Computed values

Compound & Symmetry & Functional & Result \\
\hline
cubic SrTiO3 & - & DFT (r2SCAN) & unit cell volume (Z = 1) 59.80 Å³ \\
Al & R-3m, rhombohedral & DFT-PBEsol & unit cell volume (hexagonal axes, 36 atoms) 835.3 Å³ \\
HgZn2Se3 & Cc, monoclinic & r²SCAN+rVV10 & unit cell volume 585.8 Å³; number of formula units Z 4; volume per atom 24.41 Å³ \\
Mg3Ti2O7 & Cmc2_1, orthorhombic & DFT (r2SCAN) & conventional cell volume 483.0 Å³; number of atoms in the cell 48 \\
Mg2Ag2In & C2/c, monoclinic & DFT (r2SCAN) & volume of the unit cell 385.2 Å³; number of atoms in the cell 20 \\
Hg3Se2Te & Imm2 & DFT-PBEsol & unit-cell volume (12 atoms) 369.5 Å³ \\
Cd2HgSe3 & Cc, monoclinic & DFT (r2SCAN) & conventional cell volume 697.7 Å³; number of formula units Z 4; volume per atom 29.07 Å³ \\
Pb3C2Ge & Cm, monoclinic & DFT-PBEsol & unit cell volume (Z = 4) 530.8 Å³; volume per atom 22.12 Å³ \\
Sc3Hf3MnTeSe & P-6, hexagonal & DFT-PBEsol & volume of the conventional unit cell (9 atoms) 176.3 Å³ \\
GaAlPAs & P3m1 & DFT-PBEsol & volume of the conventional unit cell (4 atoms) 86.04 Å³; volume per atom 21.51 Å³ \\
WMo3S6Se2 & Imm2 & r²SCAN+rVV10 & conventional cell volume 450.5 Å³; number of formula units Z 2; volume per atom 18.77 Å³ \\
Li2BaO2 & C2/m & DFT (r2SCAN) & unit cell volume (Z = 4) 293.0 Å³ \\
MnFe2Ni3 & C2/m & DFT-PBEsol & cell volume V (24 atoms) 259.4 Å³; volume per atom 10.81 Å³ \\
Ir2ZnGa & P4/mmm, tetragonal & rev-vdW-DF2 & unit-cell volume (4 atoms) 55.40 Å³ \\
Co2FeSi & Fm-3m, cubic & DFT (r2SCAN) & unit-cell volume 175.2 Å³; number of atoms in the cell 16 \\
Te2Cl & Pnma & r²SCAN+rVV10 & unit cell volume 749.8 Å³; number of formula units Z 8; volume per atom 31.24 Å³ \\